We ran DFT (PBEsol) on Pb5Se3Te2 [Immm] (at 4 GPa) and found that its lowest q = 0 optical phonon frequency ν$_{opt}$ (minus sign if imaginary) is 22.22 cm^-1.
We ran r2SCAN+rVV10 on ordered InTe$_{0.5}$Se$_{0.5}$ [No. 187] and found that its net spin moment is 0.00 μB per atom.